Simulation summary

| Compound | Symmetry | Functional | Result |
|---|---|---|---|
| LaNi2Ge2 | I4/mmm | r2SCAN+rVV10 | volume of the unit cell 171.2 Å³; number of formula units Z 2 |
| CsCo2P2 | I4/mmm | DFT-PBEsol | unit cell volume (Z = 2) 189.4 Å³ |